[DFT-r2SCAN] ZrPtSi (F-43m): unit cell volume (12 atoms) = 227.9 Å³